Computed values

r2SCAN+rVV10 gives Ca2SnTe3 in Immm a volume of the conventional unit cell (Z = 2) of 386.3 Å³ and a volume per atom of 32.19 Å³.